Simulation summary

cubic IrMgNiSc (space group No. 216), Fe replacing Ir, 1 in 8 by DFT-r2SCAN => substitution energy 2.84 eV
cubic MoOs3 (space group No. 221) by DFT-r2SCAN => net magnetic moment μ 0.00 μB per atom